When tetragonal Na3SbS4 (P-421c) is calculated with r2SCANh, the electrochemical window width versus sodium is 0.36 V.